Computed values

LaRhCo2 [R-3m]
functional: GGA-PBEsol
C12: 114.3 GPa
C13: 44.89 GPa
C33: 164.4 GPa
C44: 16.79 GPa
largest local spin magnetic moment μ_spin: 0.921 μB
polycrystalline Poisson's ratio ν (Hill average): 0.336